{"formula": "Ta2FeNi9", "sg": "P4/mmm", "xc": "r²SCAN", "volume per atom [Å³/atom]": 11.7}
{"formula": "La₆Bi₂ON", "sg": "Fm-3m, cubic", "xc": "r2SCAN+rVV10", "interband part of Im ε(ω) at a photon energy of 0.5 eV": 39, "interband part of Im ε(ω) at a photon energy of 0.75 eV": 27, "interband part of Im ε(ω) at a photon energy of 1 eV": 18, "interband part of Im ε(ω) at a photon energy of 1.25 eV": 17, "interband part of Im ε(ω) at a photon energy of 1.5 eV": 9.6, "interband part of Im ε(ω) at a photon energy of 2 eV": 7.6}
{"formula": "MgB₉N", "sg": "R-3m, rhombohedral", "xc": "r2SCAN + SOC", "undoped a-axis Seebeck coefficient at 900 K [μV K⁻¹]": -361, "intrinsic c-axis thermopower at 900 K [μV K⁻¹]": -206}
{"formula": "Y₂GeO₅ (10-1) [C2/c]/Ag₂SiS₃ (001) [P2₁/c]", "xc": "r2SCAN+rVV10 with HSE06 band edges", "valence band discontinuity ΔEv (positive if higher in Y₂GeO₅) [eV]": -1.98, "conduction band discontinuity ΔEc (positive if higher in Y₂GeO₅) [eV]": 1.37}
{"formula": "La₃AgGeS₇", "sg": "P6₃, hexagonal", "xc": "r²SCAN", "mean vibrational wavenumber of the Ag sublattice [cm-1]": 106, "mean vibrational wavenumber of the La sublattice [cm-1]": 105, "mean vibrational wavenumber of the Ge sublattice [cm-1]": 212, "mean vibrational wavenumber of the S sublattice [cm-1]": 231}
{"formula": "Rb₂Zn₂AsP", "sg": "P-6m2, hexagonal", "xc": "r2SCAN+rVV10", "energy separation between the two highest valence bands [eV]": 0.00}
{"formula": "Ta3Cr", "sg": "P4/mmm", "case": "+2% biaxial strain in the (100) plane, other dimensions held", "xc": "r²SCAN", "min. optical phonon freq. at Γ (imag. as negative) [cm-1]": 83.92}
{"formula": "joegoldsteinite (manganese thiochromite)", "xc": "Meep, on r2SCAN with the gap of HSE06", "ER of the wire-grid polarizer (WGP) at 248 nm [dB]": 40.1, "transmission of the wire grid at 248 nm [%]": 43}